Computed values

monoclinic Sb4S2TeSe3 [Pm, no. 6] was studied in HSE06+D3(BJ) (remark: doubtful: it includes the strain energy of another functional's geometry), where its energy of mixing ΔE_mix (reference states: Sb2STe2 and Sb2SSe2, both in space group R-3m) equals 1.398 meV/atom.